First-principles data

Crystal & Symmetry & Functional & Remark & Result \\
\hline
ScAg2In & Fm-3m & r2SCAN & - & total spin moment 0.00 μB per formula unit \\
Ca$_5$Mg$_4$In$_4$ & #87 & r2SCAN & - & magnetic moment 0.3 μB per formula unit \\
KLaBi$_2$O$_6$ & #146 & r2SCAN & - & net magnetic moment 0.00 μB/formula unit \\
VReS3Se & P3m1, no. 156 & PBE+D3(BJ) & another spin order may be lower & net moment per formula unit 0.94 μB \\
NaLuS$_2$ & #166 & r2SCAN+rVV10 & - & total magnetic moment 0.00 μB per formula unit \\
Ba$_4$Al$_4$Ge$_3$Si & #187 & r2SCAN+rVV10 & - & net moment m per formula unit 0.00 μB \\
Ni2Cu3 & R-3m & PBEsol & other calculations of this phase find no net moment & total spin moment per formula unit 0.64 μB \\
CoRh2Ir9 & P4/mmm & r2SCAN & - & total spin moment per formula unit 0.00 μB \\
Mg$_{17}$Zn$_9$RuO$_{27}$ & #160 & r2SCAN & - & magnetic moment per formula unit 0.00 μB \\
Na2IrO3 & Immm & r2SCAN & - & net moment m per formula unit 0.00 μB \\
Nb$_4$Fe$_2$N & #227 & r2SCAN & - & net moment m per formula unit 4.81 μB \\
delta-MoN & P63mc & r2SCAN+rVV10 & - & total spin moment per formula unit 0.00 μB \\